BiSbO3 [P21/c]; r²SCAN+rVV10; unit cell volume 337.8 Å³; number of atoms in the cell 20
BaMo3Se3 [P63/m]; r2SCAN; unit cell volume (Z = 2) 318.2 Å³
Al2CuPdZr2 [C2/m]; HSE06; unit cell volume (12 atoms) 201.4 Å³; volume per atom 16.78 Å³
Co5Ir3Ru4 [C2]; MACE-MPA-0 (machine-learned potential); unit cell volume 310.1 Å³; number of formula units Z 2
AsGaInP [P3m1]; LDA; unit cell volume 94.17 Å³; number of formula units Z 1
allabogdanite (diiron phosphide); PBE; unit cell volume 130.1 Å³; number of atoms in the cell 12; volume per atom 10.84 Å³
MoTc4 [P-3m1]; r²SCAN+rVV10; unit cell volume (5 atoms) 72.50 Å³
Au2InSr [R-3m]; SCAN; unit cell volume (hexagonal axes, 12 atoms) 299.2 Å³
CrCuTe4 [P2/m]; r2SCAN; unit cell volume (Z = 1) 162.1 Å³
AuSe6Cl2 [P-1]; r²SCAN+rVV10; unit cell volume 237.0 Å³; number of formula units Z 1
AuPb2Sn2 [Aea2]; PET-MAD-S 1.6 (machine-learned potential); unit cell volume 556.0 Å³; number of formula units Z 4
Rh6SbTa [P4/mmm]; r2SCAN; unit cell volume 118.3 Å³; number of formula units Z 1
Ag2NiSn [P3m1]; LDA; unit cell volume (Z = 1) 65.79 Å³; volume per atom 16.45 Å³
AuCa3O6Ru [R-3c]; r2SCAN; unit cell volume (hexagonal axes) 846.1 Å³; number of formula units Z 6
CsRbCu2H4 [F-43m]; r²SCAN-L; unit cell volume 491.6 Å³; number of atoms in the cell 32; volume per atom 15.36 Å³
AgAlCd2Te4 [I-42m]; PBEsol; unit cell volume 512.1 Å³; number of atoms in the cell 16